DFT results

Formula & Space group & Functional & Result \\
\hline
ordered Sr0.5Ca0.5YSe2 & No. 10 & r2SCAN+rVV10 & elastic tensor component C44 58.8 GPa; elastic tensor component C55 58.2 GPa; elastic tensor component C66 43.8 GPa; elastic tensor component C15 -22.1 GPa; elastic tensor component C25 22.7 GPa; elastic tensor component C35 0.6 GPa \\
NaSnN & No. 186 & r2SCAN+rVV10 and r2SCAN & elastic tensor component C11 172 GPa; elastic tensor component C12 41.3 GPa; elastic tensor component C13 16.4 GPa; elastic tensor component C33 96.6 GPa; elastic tensor component C44 18.8 GPa \\
TiNb2Mo & No. 71 & r2SCAN meta-GGA & elastic tensor component C44 82.8 GPa; elastic tensor component C55 65.2 GPa; elastic tensor component C66 18.5 GPa \\
BaZrGe2O7 & No. 5 & r2SCAN meta-GGA & elastic tensor component C46 17.9 GPa \\
C32H24Br4N8O10Zn & No. 2 & r2SCAN+rVV10 & elastic tensor component C44 13.0 GPa; elastic tensor component C55 12.3 GPa; elastic tensor component C66 9.3 GPa; elastic tensor component C14 -2.2 GPa; elastic tensor component C15 -15.3 GPa; elastic tensor component C16 9.6 GPa \\
ZrAu2Zn6 & No. 12 & r2SCAN meta-GGA & elastic tensor component C11 190 GPa; elastic tensor component C12 88.1 GPa; elastic tensor component C13 84.5 GPa; elastic tensor component C22 141 GPa; elastic tensor component C23 63.4 GPa; elastic tensor component C33 136 GPa \\
Zn4MnS5 & No. 156 & r2SCAN and HSE06 & elastic tensor component C11 116 GPa; elastic tensor component C12 55.3 GPa; elastic tensor component C13 46.4 GPa; elastic tensor component C33 142 GPa; elastic tensor component C44 25.0 GPa; elastic tensor component C14 0.3 GPa \\
Ti2TeS6 & C2/m & r2SCAN+rVV10 & elastic tensor component C11 48.5 GPa; elastic tensor component C12 18.1 GPa; elastic tensor component C13 43.0 GPa; elastic tensor component C22 134 GPa; elastic tensor component C23 18.3 GPa; elastic tensor component C33 66.0 GPa \\
LaZn2AlGe & No. 129 & r2SCAN meta-GGA & elastic tensor component C11 149 GPa; elastic tensor component C12 35.5 GPa; elastic tensor component C13 58.2 GPa; elastic tensor component C33 137 GPa; elastic tensor component C44 58.1 GPa; elastic tensor component C66 54.3 GPa \\
CoNi3 & Imm2 & r2SCAN meta-GGA & elastic tensor component C44 71.4 GPa; elastic tensor component C55 81.7 GPa; elastic tensor component C66 60.3 GPa \\
Na4Mn2O5 & No. 70 & r2SCAN+U & elastic tensor component C11 246 GPa; elastic tensor component C12 32.0 GPa; elastic tensor component C13 53.1 GPa; elastic tensor component C22 143 GPa; elastic tensor component C23 36.5 GPa; elastic tensor component C33 180 GPa \\
CaYCuTe3 & No. 63 & r2SCAN+rVV10 & elastic tensor component C11 99.7 GPa; elastic tensor component C12 31.2 GPa; elastic tensor component C13 18.5 GPa; elastic tensor component C22 72.9 GPa; elastic tensor component C23 29.3 GPa; elastic tensor component C33 78.9 GPa \\
NiSnO3 & No. 161 & r2SCAN+U and HSE06 & elastic tensor component C11 327 GPa; elastic tensor component C12 147 GPa; elastic tensor component C13 134 GPa; elastic tensor component C33 280 GPa; elastic tensor component C44 103 GPa; elastic tensor component C14 -3.9 GPa \\
CsKC2 & Pnma & r2SCAN meta-GGA & elastic tensor component C44 6.2 GPa; elastic tensor component C55 8.1 GPa; elastic tensor component C66 6.6 GPa \\
CaLaPt4 & F-43m & r2SCAN meta-GGA & elastic tensor component C11 214 GPa; elastic tensor component C12 121 GPa; elastic tensor component C44 73.5 GPa \\
Ba3InP3 & No. 62 & r2SCAN+rVV10 & elastic tensor component C11 59.6 GPa; elastic tensor component C12 28.2 GPa; elastic tensor component C13 22.4 GPa; elastic tensor component C22 79.4 GPa; elastic tensor component C23 22.1 GPa; elastic tensor component C33 56.7 GPa \\
YbGa & No. 221 & r2SCAN meta-GGA & elastic tensor component C11 74.4 GPa; elastic tensor component C12 44.8 GPa; elastic tensor component C44 53.8 GPa \\
Sr3P14 & No. 14 & r2SCAN meta-GGA & elastic tensor component C46 1.6 GPa \\
Ca4Ir & No. 141 & r2SCAN meta-GGA & elastic tensor component C11 65.5 GPa; elastic tensor component C12 14.2 GPa; elastic tensor component C13 18.2 GPa; elastic tensor component C33 39.4 GPa; elastic tensor component C44 18.8 GPa; elastic tensor component C66 15.6 GPa \\
FeB-type ZrGe & - & r2SCAN meta-GGA & elastic tensor component C44 49.0 GPa; elastic tensor component C55 77.9 GPa; elastic tensor component C66 128 GPa \\
Ba2Pd2Zn & C2/c & r2SCAN meta-GGA & elastic tensor component C11 56.8 GPa; elastic tensor component C12 31.9 GPa; elastic tensor component C13 33.9 GPa; elastic tensor component C22 63.6 GPa; elastic tensor component C23 35.9 GPa; elastic tensor component C33 65.3 GPa \\
Cd2SiO4 & Fddd & r2SCAN meta-GGA & elastic tensor component C44 24.4 GPa; elastic tensor component C55 56.5 GPa; elastic tensor component C66 42.4 GPa \\
Ti2ON2 & No. 1 & r2SCAN meta-GGA & elastic tensor component C45 3.1 GPa; elastic tensor component C46 -1.2 GPa; elastic tensor component C56 -0.9 GPa \\
VWP4 & No. 8 & r2SCAN meta-GGA & elastic tensor component C44 149 GPa; elastic tensor component C55 134 GPa; elastic tensor component C66 118 GPa; elastic tensor component C15 -2.3 GPa; elastic tensor component C25 6.4 GPa; elastic tensor component C35 2.6 GPa \\
PbAcO2Br & I4mm & r2SCAN+rVV10 & elastic tensor component C11 101 GPa; elastic tensor component C12 46.4 GPa; elastic tensor component C13 20.1 GPa; elastic tensor component C33 33.5 GPa; elastic tensor component C44 19.0 GPa; elastic tensor component C66 47.9 GPa \\
C2H8Cl5Hg2N & No. 14 & r2SCAN+rVV10 & elastic tensor component C46 -0.4 GPa \\
LuNbO4 & No. 12 & r2SCAN meta-GGA & elastic tensor component C44 15.3 GPa; elastic tensor component C55 29.8 GPa; elastic tensor component C66 36.6 GPa; elastic tensor component C15 2.6 GPa; elastic tensor component C25 0.5 GPa; elastic tensor component C35 15.3 GPa \\
La2Ni2Ga & No. 15 & r2SCAN meta-GGA & elastic tensor component C46 0.6 GPa \\
MnRhAs2 & No. 26 & r2SCAN meta-GGA & elastic tensor component C44 83.3 GPa; elastic tensor component C55 81.8 GPa; elastic tensor component C66 44.0 GPa \\
Pt6AuGa & No. 123 & r2SCAN meta-GGA & elastic tensor component C11 272 GPa; elastic tensor component C12 234 GPa; elastic tensor component C13 211 GPa; elastic tensor component C33 293 GPa; elastic tensor component C44 49.2 GPa; elastic tensor component C66 78.2 GPa \\
Cu6ZnIn & No. 25 & r2SCAN meta-GGA & elastic tensor component C11 236 GPa; elastic tensor component C12 97.3 GPa; elastic tensor component C13 85.3 GPa; elastic tensor component C22 170 GPa; elastic tensor component C23 135 GPa; elastic tensor component C33 195 GPa \\
Rb2AlF5 & No. 123 & r2SCAN meta-GGA & elastic tensor component C11 51.8 GPa; elastic tensor component C12 5.5 GPa; elastic tensor component C13 19.6 GPa; elastic tensor component C33 99.8 GPa; elastic tensor component C44 19.0 GPa; elastic tensor component C66 8.7 GPa \\